Calculations on Ba$_{2}$Au$_{4}$Zn$_{3}$In [P$\bar{4}$m2, tetragonal] with DFT-r2SCAN (remark: metallic, and in good metals electrons carry most of the heat) yield a bulk over shear modulus of 4.69, a longitudinal sound speed of 2.91 km/s, a transverse sound speed of 1.19 km/s, a mean sound speed of 1.34 km/s, a Debye temperature of 139 K and a minimum lattice thermal conductivity of 0.36 W/(m K).
Calculations on Ca$_{2}$Mg$_{2}$GeSi [P4mm, tetragonal] with DFT-r2SCAN yield a bulk over shear modulus of 1.28, a longitudinal sound speed of 6.19 km/s, a transverse sound speed of 3.82 km/s, a mean sound speed of 4.22 km/s, a Debye temperature of 439 K and a minimum lattice thermal conductivity of 0.94 W/(m K).